DFT results

Q: What does r²SCAN + SOC give for holes in KLiO in Cmce?
A: The highest power factor over relaxation time (300 K) is 33 ×10¹⁰ W/(m K² s), the highest power factor over relaxation time (600 K) is 47 ×10¹⁰ W/(m K² s) and the highest power factor over relaxation time (900 K) is 48 ×10¹⁰ W/(m K² s).

Task: estimate the r²SCAN+rVV10 result for AmLiFr2Br6 in Fm-3m, No. 225.
Answer: energy above hull 0.0 meV/atom, density 5.67 g/cm³ and formation energy with spin-orbit coupling -1.948 eV/atom

Q: What does r²SCAN give for a neutral Cu vacancy in Hf2ZrCu6 in P6/mmm (Cu-rich)?
A: The unrelaxed formation energy is 1.61 eV and the change of net moment is 0.0 μB.

Q: What does HSEsol give for WAl2O6 in P4_2/mnm, No. 136?
A: The computed least direct gap is 3.10 eV, the computed band gap with spin-orbit coupling is 3.09 eV, the density is 6.54 g/cm³ and the energy above competing phases is 23 meV/atom.

Task: estimate the r²SCAN result for GaZnCu3 in Cmcm, No. 63.
Answer: colour CIELAB (L*) 85, colour CIELAB (a*) 7, colour CIELAB (b*) 13 and colour CIELAB (C*) 15

Q: What does r²SCAN give for SrPd2Si2 in I4/mmm?
A: The interband ε2 (3 eV) is 6.4 and the interband ε2 (5 eV) is 5.8.

Task: estimate the r²SCAN result for Au2CuPd in P4/mmm, No. 123.
Answer: plasma frequency 6.71 eV, rms Fermi velocity 10.1 ×10⁵ m/s, resistivity times mean free path 11.4 ×10⁻¹⁶ Ω m², lowest plasma frequency 6.54 eV, highest plasma frequency 7.04 eV and resistivity times mean free path along best axis 11.1 ×10⁻¹⁶ Ω m²

Task: estimate the r²SCAN result for MoTaSi3C5 in R3m, No. 160.
Answer: formation energy 0.0 eV/atom